First-principles data

compound & symmetry & method & result \\
\hline
CaAg & Cmcm & DFT-r2SCAN & unit cell volume 214.9 Å³; number of formula units Z 4 \\
rhombohedral CdSiN$_{2}$ & #166 & DFT-PBEsol & unit cell volume (hexagonal axes, 12 atoms) 181.7 Å³ \\
Li3Cu3P2S8 & P1 & PET-OMat-S (machine-learned potential) & unit cell volume (Z = 1) 297.2 Å³; volume per atom 18.57 Å³ \\
Sr5Cr3Os3O17 & Cm & DFT-r2SCAN & unit cell volume 700.6 Å³; number of formula units Z 2; volume per atom 12.51 Å³ \\
V2NbN3 & P-6 & PET-OMAD-S (machine-learned potential) & unit cell volume 59.52 Å³; number of atoms in the cell 6 \\
Ti3Ni2Pd3 & Immm & DFT-r2SCAN & unit cell volume (Z = 2) 225.1 Å³; volume per atom 14.07 Å³ \\
trigonal GeSiCSn & #156 & DFT-PBEsol & unit cell volume 73.30 Å³; number of formula units Z 1; volume per atom 18.32 Å³ \\
tetragonal LaNi$_{2}$Sb$_{2}$ & #139 & DFT-r2SCAN & unit cell volume (10 atoms) 206.3 Å³; volume per atom 20.63 Å³ \\
rhombohedral Li$_{4}$Ru$_{3}$NiO$_{8}$ & #166 & DFT-PBEsol & unit cell volume (hexagonal axes) 431.1 Å³; number of atoms in the cell 48; volume per atom 8.981 Å³ \\
trigonal La$_{2}$HfC$_{2}$ & #164 & r2SCAN+rVV10 & unit cell volume (5 atoms) 103.1 Å³; volume per atom 20.63 Å³ \\
tetragonal Ti$_{2}$Cd & #139 & DFT-PBE & unit cell volume (Z = 2) 110.9 Å³ \\
cubic PbFCl & #216 & DFT (LDA) & unit cell volume 261.6 Å³; number of formula units Z 4 \\